## VRh2Pd [P4/mmm, no. 123]
r2SCAN meta-GGA results
atomic volume: 13.8 Å³ per atom

## In6NP4As [P3m1], at 0.5 GPa
r²SCAN+D4 results
atomic volume: 24.0 Å³ per atom

## KSF5 [Pnma, no. 62]
r2SCAN meta-GGA results
atomic volume: 14.9 Å³ per atom

## Ca4Zr3O10 [I4/mmm, no. 139], at 2 GPa
PET-OMat-S (machine-learned potential) results
atomic volume: 14.1 Å³ per atom